Calculated properties

| compound | space group | theory | remark | result |
|---|---|---|---|---|
| Ne (neon) | P6_3/mmc | rVV10 | doubtful: two programs disagree under rVV10 | cell volume 37.01 Å³; number of atoms in the cell 2; volume per atom 18.51 Å³ |
| CdLi2Ge | Fm-3m | r2SCAN | - | cell volume (Z = 4) 260.0 Å³ |